Calculated properties

compound  symmetry  theory  unit-cell volume [Å³]  number of formula units Z
tetragonal Cd2SeS  P-4m2  PBE  111.6  1